Computed values

DFT (LDA) predicts that indium nitride (InN) (F-43m, No. 216) has a unit cell volume (Z = 4) of 122.3 Å³ and a volume per atom of 15.29 Å³.
GFN1-xTB (tight binding) gives TaW3S8 (Pmm2, No. 25) a unit cell volume (12 atoms) of 202.0 Å³ and a volume per atom of 16.84 Å³.
PET-OMat-S+D3(BJ) (machine-learned potential) predicts that W3MoSe4Te4 (Pmm2) has a unit cell volume of 269.8 Å³ and a number of formula units Z of 1.
DFT (PBEsol) predicts that Sc2SnO5 (Pnma, No. 62) has a cell volume of 475.2 Å³, a number of atoms in the cell of 32 and a volume per atom of 14.85 Å³.
DFT (r2SCAN) predicts that Sc2Ni3Ir (R-3m, No. 166) has a unit cell volume (hexagonal axes) of 254.9 Å³ and a number of formula units Z of 3.
DFT (r2SCAN) gives Ti2Co3NiAl6 (I4mm) a unit cell volume of 309.8 Å³ and a number of formula units Z of 2.
DFT (PBEsol) predicts that MoRu3Ni2 (Amm2, No. 38) has a volume of the conventional unit cell (Z = 2) of 153.4 Å³.
optB88-vdW gives ScAlO3 (R32) a unit cell volume (hexagonal axes) of 309.6 Å³ and a number of atoms in the cell of 30.
DFT (r2SCAN) predicts that K2CaSnS4 (P2/m, No. 10) has a unit cell volume of 201.6 Å³, a number of atoms in the cell of 8 and a volume per atom of 25.20 Å³.
PET-OMat-S (machine-learned potential) predicts that TiAl2Pt (P4/mmm) has a volume of the unit cell (Z = 1) of 61.12 Å³ and a volume per atom of 15.28 Å³.
SevenNet-0 (machine-learned potential) gives beta-gallium(III) selenide (Cc, No. 9) a cell volume V (20 atoms) of 520.6 Å³.
DFT (r2SCAN) predicts that ScMgB4 (Immm, No. 71) has a unit-cell volume (Z = 2) of 118.0 Å³.
r2SCAN+rVV10 gives CaRuCl6 (C2/m, No. 12) a unit cell volume of 458.9 Å³ and a number of formula units Z of 2.
hybrid DFT (HSE06) predicts that CdHgSe2 (R-3m) has a conventional cell volume (hexagonal axes, 12 atoms) of 279.9 Å³ and a volume per atom of 23.32 Å³.
DFT (PBE) predicts that CeCoSi2 (Cmcm) has a unit cell volume (Z = 4) of 268.8 Å³.
DFT (r2SCAN) gives Na2LiNiH6 (Fm-3m, No. 225) a unit cell volume of 350.8 Å³ and a number of atoms in the cell of 40.